Simulation summary

[r²SCAN] Cu₁₃Ge₂ (space group P1̄, no. 2): shear modulus = 46 GPa, Young's modulus = 124 GPa
[r²SCAN+U] KNiAl2(PO4)3·2H2O (space group C2/c): shear modulus = 40.6 GPa, Young's modulus = 105 GPa, Poisson ratio = 0.29, density = 2.88 g/cm³, hydrostatic bulk modulus = 83.5 GPa, universal anisotropy index = 0.60; vs observed: KNi(H2O)2Al2(PO4)3 (monoclinic): density 2.865 g/cm³ (single crystal, calculated from X-ray cell)